Cs₂TeCl (Cmcm) was studied in r2SCAN+rVV10, where its volume equals 48.2 Å³/atom.
AlGa3O6 (Cm) was studied in DFT-PBEsol, where its volume equals 10.3 Å³/atom.
Ti₃MoGa₂ (P2/m) was studied in hybrid DFT (HSE06), where its volume equals 15.5 Å³/atom.
Within DFT (LDA), Ta3Nb3As3Sb2P (C2) is found to have a volume of 17.8 Å³/atom.
Within DFT-PBEsol, BaAuZn₂Si (I4mm) is found to have a volume of 20.7 Å³/atom.
Within r2SCAN+rVV10, Sr3Zn2Bi4 (C2/m) is found to have a volume of 31.2 Å³/atom.
CrMoF7 (P21/c) was studied in r2SCAN+U+rVV10, where its volume equals 12.3 Å³/atom.
Within DFT (r2SCAN), ThFe₆Ni₆ (P4/nmm) is found to have a volume of 12.8 Å³/atom.